compound; space group; system; method; surface ionization energy [eV]
NbGaCa₄O₈; P2₁/c; (001) surface plane, outermost layer O, subsurface O and CaO, from the bulk band edges; DFT-HSE06; 6.44
RbZn2(HPO4)(PO4); P-1; (010) surface, ending in O over ZnO, from the bulk band edges; DFT-HSE06; 7.74